DFT results

La<sub>5</sub>Ga<sub>4</sub> (space group No. 12), same cell size and shape as La<sub>5</sub>Si<sub>4</sub> by r²SCAN => mean distance to the nearest neighbour 2.868 Å, mean distance from the Ga site to its first shell of neighbours 2.541 Å
BaYPt2 (space group P4/mmm), (110) surface, 5.0 Å film by r²SCAN => mean distance to the nearest neighbour 2.858 Å, distance between the film's outermost nuclei 3.011 Å, shortest distance between two atoms 2.712 Å